Simulation summary

| Compound | Symmetry | Functional | Energy cost of exfoliation per unit area (ΔE_exf) [meV/Å²] |
|---|---|---|---|
| AuPS4 | C2 | optB86b-vdW | 16.8 |